## B22P3S4 in R-3m, no. 166, gap: G0W0
MPB, on r²SCAN with the gap of G0W0 from r²SCAN results
shortest wavelength with anomalous dispersion in a waveguide: 492 nm